DFT results

Sc2Ni2Pd7Zn7 [#65] by r2SCAN => calculated bandgap energy 0.00 eV